Simulation summary

formula & symmetry & theory & density [g cm⁻³] & energy above the lowest-energy combination of other phases [meV atom⁻¹] \\
\hline
monoclinic CoF₆Fe & P2₁/c, no. 14 & r2SCAN+U & 3.74 & 4 \\